Sc4PtCu3 (P4/mmm, #123) by DFT (r2SCAN) → scandium 3d density of states at the Fermi energy per eV per scandium atom 0.77, platinum 5d density of states at the Fermi energy per eV per platinum atom 0.18, copper 3d density of states at the Fermi energy per eV per copper atom 0.12